Task: estimate the DFT-PBEsol result for ScInAlGaO6 (space group R3).
Answer: volume of the unit cell (hexagonal axes) 318.6 Å³ and number of atoms in the cell 30

Q: What does optB88-vdW give for NaHSe (space group P4/nmm)?
A: The volume of the unit cell is 130.1 Å³, the number of formula units Z is 2 and the volume per atom is 21.68 Å³.

Q: What does r2SCAN+U give for ZrMoO4 (space group I4_1/amd, tetragonal)?
A: The volume of the unit cell (24 atoms) is 252.7 Å³.

Task: estimate the BLYP result for GaAs (gallium arsenide) (space group P6_3/mmc, hexagonal).
Answer: volume of the unit cell (Z = 2) 88.55 Å³ and volume per atom 22.14 Å³